Calculated properties

## Cu4Ag4Ge (space group I4/mmm)
r2SCAN results
remark: doubtful
DOS near E_F (about ±0.2 eV): 0.244 states/eV per atom